DFT results

## tetragonal IrNbTa2 (space group No. 123)
r2SCAN+SOC results
unit cell volume: 67.23 Å³
number of atoms in the cell: 4

## orthorhombic CuS3V (space group No. 20)
DFT-r2SCAN results
unit cell volume (Z = 4): 453.2 Å³

## FeB-type HfSi (space group Pnma)
rVV10 results
unit cell volume: 138.6 Å³
number of formula units Z: 4
volume per atom: 17.32 Å³

## BaV2O6·H2O (space group P212121)
revPBE results
remark: it relaxed far from the starting structure
unit cell volume (Z = 4): 758.9 Å³